SnAu<sub>3</sub>La<sub>2</sub> [No. 25] by r²SCAN => total magnetic moment 0.00 μB per formula unit
titanium dioxide [No. 137] by r²SCAN => total magnetic moment 0.00 μB per formula unit
MnFe2IrO6 [R3] by r²SCAN+U => total magnetic moment 4.0 μB per formula unit
CoK<sub>4</sub>Si<sub>2</sub>O<sub>7</sub> [No. 2] by PBE+U (remark: another spin order may be lower) => total magnetic moment 3.00 μB per formula unit
RbAgTe [P4/nmm] by r²SCAN+rVV10 => total magnetic moment 0.00 μB per formula unit
LiInO2 [C2/m] by r²SCAN => total magnetic moment 0.00 μB per formula unit
RhAc [No. 225] by r²SCAN+rVV10 => total magnetic moment 0.00 μB per formula unit
ZnTbPO [No. 129] by r²SCAN (remark: 4f moments left out) => total magnetic moment 0.00 μB per formula unit